Calculated properties

HoGeSi in Cmcm, No. 63 was studied in r²SCAN, where its density ρ equals 7.20 g/cm^3, its energy relative to the most stable decomposition products equals 57 meV/atom and its Fermi-level density of states equals 0.39 per eV per atom.
PdV₅ in P4/mmm, No. 123 was studied in PBEsol, where its ΔE_f equals -0.10 eV/atom.
NiPt₄ in I4/mmm, No. 139 was studied in PBEsol (remark: doubtful), where its spin polarisation near the Fermi level equals -10.19 %.
Within r2SCAN+SOC, AgCo₄Sc in F-43m, No. 216 is found to have an orbital magnetic moment of scandium with spins along the a axis of -0.013 μB and an orbital magnetic moment of cobalt with spins along the a axis of 0.083 μB.